Computed values

With PBE, we obtain for orthorhombic Sc<sub>2</sub>Ni<sub>3</sub>Ge<sub>5</sub> (scandium nickel germanide) (Ibam, orthorhombic) a magnetic moment of 0.00 μB per formula unit.